DFT results

| Formula | Symmetry | Case | Theory | Result |
|---|---|---|---|---|
| hafnium thallium carbide Hf₂TlC | #194 | holes | HSE06 + spin-orbit coupling | Seebeck coefficient at 900 K (doping 1e+21 per cm³) 12 μV/K |
| CaMg30VO32 | P4/mmm | at 300 K | r2SCAN+U | lattice thermal conductivity (a) 30 W/(m K); lattice thermal conductivity (b) 30 W/(m K); lattice thermal conductivity (c) 30 W/(m K) |